DFT-r2SCAN run on hexagonal Mn₆CrGe₆ (#191) finished: magnetic moment at the Cr site = -3.68 μ_B, magnetic moment at the Mn site = 2.43 μ_B
r2SCAN with HSE06 band edges run on Al7BN8 (Cm), Eu on Al's site, site 4b at 0.34 0.24 0.17, in the growth that favours it most finished: formation energy E_f of the defect with charge -3 for a Fermi level at the top of the valence band = 16.56 eV
r2SCAN shifted to the HSE06 gap run on Sm2TbYN4 (P2/m) (remark: 4f levels left out) finished: computed absorption onset relative to the band gap = 0.21 eV, direct absorption edge (α = 10 μm⁻¹) = 1.13 eV, direct absorption coefficient at 589 nm = 22 per μm, photovoltaic efficiency limit of a 0.5 μm film from direct optical transitions = 22.5 %
HSE06+D3(BJ) run on monoclinic TiHf₃S₅Se₃ (#8), atomically thin sheet, 1 ML (remark: doubtful) finished: surface electron affinity (EA) = 5.16 eV
r2SCAN+rVV10 run on SiBN:H glass (10 at.% Si, 20 at.% B, 30 at.% N and 40 at.% H, 1.727 g/cm3) (remark: a learned potential made the glass) finished: mean Z*_B = 1.74 e, mean Z*_H = -0.12 e, mean Z*_N = -1.86 e, mean Z*_Si = 2.62 e
r2SCAN+rVV10 run on tetragonal (NH₄)₂CuCl₄·2H₂O (#136) finished: bulk modulus K = 26 GPa
HSEsol run on orthorhombic Pb₃Co₂Mn (#65) finished: lowest optical-branch frequency at the BZ center (negative for an imaginary mode) = 54.19 cm⁻¹
DFT-HSE06 run on orthorhombic FeYO₃ (#62) finished: computed minimum vertical gap between the valence and conduction bands = 3.65 eV, ρ_calc = 5.72 g cm⁻³, formation energy ΔE_cp relative to the most competing phases = 8 meV/atom; vs experiment: band gap = 2.58 eV, density = 5.667 g/cm³ (perovskite, from unit-cell volume)
DFT-r2SCAN run on rhombohedral SnAlAu₄Cu₂ (#166) finished: G = 13.3 GPa, modulus of elasticity in tension = 38.5 GPa, Poisson's ratio σ = 0.44, ρ_calc = 13.4 g cm⁻³, B = 109 GPa, universal anisotropy index (5G_V/G_R + K_V/K_R − 6) = 45
r2SCAN with HSE06's shift run on SiC₀.₅N₀.₆₇₄ glass (2.801 g/cm3) (remark: a learned potential made the glass; this method failed a lab check: refractive index) finished: refractive index (633 nm) = 2.436
DFT-PBEsol run on Mg2CdZnTe4 (P-4m2), +1% biaxial strain in the (110) plane (remark: without LO-TO splitting) finished: highest Γ-point phonon frequency = 287 cm⁻¹
DFT-r2SCAN run on orthorhombic IrCoSc (#74) finished: C_abs/V of a small sphere in water (400–700 nm) = 12 μm²/μm³, C_abs/V of a small sphere in water (700–1350 nm) = 3.9 μm²/μm³
DFT-r2SCAN run on Bi14O16(SeO4)5 (C2) (remark: signs depend on the cell's orientation) finished: second-order NLO tensor element d23 = -1.03 pm/V, second-order NLO tensor element d22 = -0.96 pm/V, second-order NLO tensor element d14 = -0.57 pm/V, second-order NLO tensor element d16 = -0.05 pm/V
HSE06 + SOC run on antiperovskite SnSr₃O (#221), electrons as charge carriers finished: Seebeck coefficient at 600 K and a carrier concentration of 1e+18 cm⁻³ = -21 μV/K, Seebeck coefficient at 600 K and a carrier concentration of 1e+19 cm⁻³ = -114 μV/K, Seebeck coefficient at 600 K and a carrier concentration of 1e+20 cm⁻³ = -87 μV/K
DFT-HSE06 run on KTi(CO3)(PO4) (P21) finished: computed minimum vertical gap between the valence and conduction bands = 4.70 eV, computed band gap including spin-orbit coupling = 4.65 eV
r2SCAN+rVV10 run on monoclinic ZnTi₂Cl₄ (#12), pressure: 2 GPa (remark: doubtful: the k-mesh, or the interpolation on it, may be too coarse) finished: lowest optical-branch frequency at the BZ center (negative for an imaginary mode) = 27.00 cm⁻¹
DFT-r2SCAN run on trigonal RhNaRb₂H₆ (#164), 300 K finished: intragrain lattice thermal conductivity along a for a grain size of 100 nm = 1.9 W/(m K), b-axis lattice thermal conductivity of a single 100 nm grain = 1.9 W/(m K), lattice thermal conductivity along the c axis within a single 100 nm grain = 3.6 W/(m K)
DFT-r2SCAN run on Sc4Co2PdZn (R-3m) (remark: metallic, and in good metals electrons carry most of the heat) finished: B/G = 1.85, longitudinal speed of sound = 5.40 km/s, shear wave velocity = 3.03 km/s, mean sound speed = 3.37 km/s, T_Debye = 390 K, minimal lattice thermal conductivity (k_min) = 0.97 W/(m K)
DFT-PBEsol run on Ge5Si5C4 (R3m), at 6 GPa finished: volume per atom = 14.0 Å^3/atom
DFT-r2SCAN run on orthorhombic In₄Mg₄Sr₃ (#71) finished: free-carrier plasma energy without interband screening = 3.41 eV, smallest principal value of unscreened ħω_p = 2.93 eV, energy of the lowest plasmon mode = 10.93 eV, solar energy absorption of an opaque layer = 40 %, luminous transmittance of a 10 nm thick film = 18 %, width of the energy range where the principal components of Re ε differ in sign = 0.00 eV
DFT-HSE06 run on AgAlO2 (P63/mmc), (10-10) surface, 7.5 Å film finished: surface ionisation energy = 5.81 eV
r2SCAN with HSE06 band edges run on cubic Rh₃Pa₃Sb₄ (#220), vacant Sb site finished: ZPL of the conduction-band-to-defect transition (initial charge state +2) = 0.53 eV, E_rel (e⁻ capture at q = +2) = 0.07 eV, emission peak energy for radiative electron capture in charge state +2 = 0.45 eV, luminescence band width at 300 K for capture of an electron by the defect with charge +2 = 0.15 eV
DFT-PBEsol run on RbAuO (I4/mmm) finished: formation energy from the elements = -0.83 eV/atom
DFT-HSE06 run on orthorhombic ZnSrNa₂As₂ (#26) finished: computed electronic band gap = 0.66 eV
GW (G0W0@r2SCAN) run on monoclinic Ge₆Se₅Te (#12) (remark: doubtful: the gap is so narrow that the bands may be crossed or inverted) finished: computed electronic band gap = 0.09 eV
DFT-r2SCAN run on hexagonal CsK₂O₆ (#191) finished: Cs 5p electron count per atom (filled states) = 5.9, occupied Cs 5p band centre relative to the VBM = -8.80 eV, K 3p electron count per atom (filled states) = 6.0, occupied K 3p band centre relative to the VBM = -13.47 eV, O 2p electron count per atom (filled states) = 4.2, occupied O 2p band centre relative to the VBM = -4.50 eV
DFT-r2SCAN run on tetragonal Ru₅VY₂Si₂ (#127) finished: average imaginary part of the interband relative permittivity (800–2500 nm) = 22
the study of adsorption in HSE06+D4 (starting from r2SCAN's structures) run on Ti5In2Sb (I4/mmm), (114) surface finished: HSE06+D4 adsorption energy of hydrogen = -1.65 eV, E_ads of CO (HSE06+D4) = -3.41 eV, HSE06-D4 adsorption energy of H relative to that of CO = 1.76 eV
r2SCAN+U run on tetragonal VZnMg₆O₈ (#123) finished: maximum spin moment within an atomic sphere = 2.19 μ_B
r2SCAN+rVV10 run on GaGeSe glass (atomic ratio Ga:Ge:Se = 16:45:39) (remark: a learned potential made the glass) finished: density d = 4.96 g cm⁻³
DFT-r2SCAN run on triclinic Rh₃F₄ (#2) (remark: the magnetic order is undecided) finished: maximum on-site magnetic moment = 0.33 μ_B, saturation magnetization = 0.03 T, magnitude of the spin polarisation of the Fermi-level density of states = 1 %, energy advantage of parallel spin alignment over the best alternative arrangement = 1 meV per magnetic atom
r2SCAN+rVV10 run on tetragonal Al₂GeTe₄ (#82) finished: germanium electric field gradient (V_zz) = 1.50 ×10²¹ V/m², EFG asymmetry (Ge) = 0.00, magnitude of e²qQ/h at the Ge site = 7.09 MHz, highest nuclear quadrupole resonance frequency of germanium = 1.18 MHz, tellurium electric field gradient (V_zz) = -21.2 ×10²¹ V/m², EFG asymmetry (Te) = 0.38